At the r2SCAN+rVV10 level, amorphous Si61Al39 oxide (remark: a learned potential made the glass; this method failed its lab check; its conductivities tend to be low) shows an Allen–Feldman (AF) thermal conductivity at T = 300 K of 0.918 W/m-K and an α(300 K) of 0.508 mm²/s.